Tb2CrGa6Ge2 (P4/mmm, #123); GGA-PBE; conventional cell volume: 210.6 Å³; number of atoms in the cell: 11
Zn3As2 (P-3m1, #164); r2SCAN+rVV10; conventional cell volume: 90.25 Å³; number of formula units Z: 1